First-principles data

[DFT-LDA] ordered Bi2Se0.5S0.5 in No. 164: density of states within about 0.4 eV of the Fermi level = 0.490 states/eV per atom
[HSE12] Ta4AlC3 MAX phase: density of states within about 0.4 eV of the Fermi level = 0.251 states/eV per atom
[r2SCAN meta-GGA] intermetallic VAuNi4 in No. 216 (remark: doubtful: the average over energy may be far from the value at the Fermi level itself, and can even change the other way): density of states within about 0.4 eV of the Fermi level = 1.122 states/eV per atom
[rVV10] Mo2SSe3 in C2/m: density of states within about 0.4 eV of the Fermi level = 0.555 states/eV per atom
[r2SCAN meta-GGA] V4InC2As in P-6m2: density of states within about 0.4 eV of the Fermi level = 0.605 states/eV per atom
[BEEF-vdW] lutetium aluminum oxide (Lu9Al3O2) in No. 164, constrained to the Sc9Al3O2 lattice: density of states within about 0.4 eV of the Fermi level = 0.629 states/eV per atom
[DFT-LDA] Mg3Y3CuGe2 in P-62m, neutral Cu-on-Y antisite, 27-atom cell: density of states within about 0.4 eV of the Fermi level = 0.356 states/eV per atom
[vdW-DF2] tantalum tin platinum telluride (TaSn2PtTe8) in No. 156: density of states within about 0.4 eV of the Fermi level = 0.575 states/eV per atom
[HSE03] Si3CGe2 in No. 8: density of states within about 0.4 eV of the Fermi level = 0.021 states/eV per atom
[rVV10] TiHfZrTaSe8 in No. 10: density of states within about 0.4 eV of the Fermi level = 0.398 states/eV per atom, shear modulus (Hill average) = 24.52 GPa, Young's modulus (Hill average) = 60.42 GPa, highest zone-centre vibration of the computed cell = 264.2 cm⁻¹, energy of mixing from TiHf2TaSe8 and TiZr2TaSe8 in the P2/m structure = 0.185 meV/atom, Poisson's ratio (Hill average) = 0.232
[revTPSS] ScAl2 in P63/mmc: density of states within about 0.4 eV of the Fermi level = 0.588 states/eV per atom
[r2SCAN+SOC] barium calcium gallium silicide (BaCaGa2Si2) in No. 194: density of states within about 0.4 eV of the Fermi level = 0.367 states/eV per atom
[r2SCAN-L] Rh2Al5 in P63/mmc, Zn substituting for Rh (12-fold site), 1 in 8: density of states within about 0.4 eV of the Fermi level = 0.258 states/eV per atom
[HISS] K2HfTaO6 in Fm-3m, Rb substituting for K, 1 in 8: density of states within about 0.4 eV of the Fermi level = 0.394 states/eV per atom
[MS-PBEl] intermetallic Ta2W3Al6 in No. 38: density of states within about 0.4 eV of the Fermi level = 0.468 states/eV per atom
[HSE06 hybrid DFT] titanium bismuth arsenide (Ti6Bi2As) in No. 157, neutral arsenic antisite on the bismuth site (AsBi), 27-atom supercell: density of states within about 0.4 eV of the Fermi level = 0.570 states/eV per atom